Computed values

r2SCAN meta-GGA gives La4AlSnO (Cmcm) a total spin mag. moment incl. SO coupling of 0.64 μB per formula unit.
r²SCAN+rVV10 predicts that Ta5Te8 (C2/m) has a total spin mag. moment incl. SO coupling of 1.28 μB per formula unit.
r2SCAN meta-GGA predicts that Au₃Pd₁₂Ta (P4/mmm, No. 123) has a total spin mag. moment incl. SO coupling of 0.76 μB per formula unit.
r2SCAN meta-GGA gives Mn₅Ta₄Ti (P4/mmm, No. 123) a total spin mag. moment incl. SO coupling of 0.27 μB per formula unit.